Simulation summary

[r²SCAN] Y2Ni3AgSn4 in P-4m2, tetragonal: mean Bader effective charge Q_B of Y = 1.71 e, mean Bader effective charge Q_B of Ni = -0.67 e, mean Bader effective charge Q_B of Ag = -0.56 e, mean Bader effective charge Q_B of Sn = -0.21 e
[r²SCAN] Y10NiCd3 in P63/mmc, hexagonal: mean Bader effective charge Q_B of Ni = -2.89 e, mean Bader effective charge Q_B of Cd = -2.07 e
[r²SCAN] La2Rh2Al3 in C2/m, monoclinic: mean Bader effective charge Q_B of La = 1.29 e, mean Bader effective charge Q_B of Rh = -2.78 e, mean Bader effective charge Q_B of Al = 1.00 e
[r²SCAN] CaScSn2 in Amm2, orthorhombic: mean Bader effective charge Q_B of Ca = 1.32 e, mean Bader effective charge Q_B of Sc = 1.44 e, mean Bader effective charge Q_B of Sn = -1.38 e
[r²SCAN] RbK3Zn2Pb2 in Pm, monoclinic: mean Bader effective charge Q_B of Rb = 0.69 e, mean Bader effective charge Q_B of K = 0.73 e, mean Bader effective charge Q_B of Zn = -0.23 e, mean Bader effective charge Q_B of Pb = -1.21 e
[r²SCAN+rVV10] Sr2MgP2 in Ibam: mean Bader effective charge Q_B of Sr = 1.42 e, mean Bader effective charge Q_B of Mg = 1.58 e, mean Bader effective charge Q_B of P = -2.21 e
[r²SCAN] Ta4MoRh in P4/mmm, tetragonal: mean Bader effective charge Q_B of Ta = 0.46 e, mean Bader effective charge Q_B of Mo = -0.53 e, mean Bader effective charge Q_B of Rh = -1.32 e
[r²SCAN+rVV10] C13H6F5N in P-1, triclinic: mean Bader effective charge Q_B of C = 0.32 e, mean Bader effective charge Q_B of H = 0.08 e, mean Bader effective charge Q_B of N = -1.28 e, mean Bader effective charge Q_B of F = -0.67 e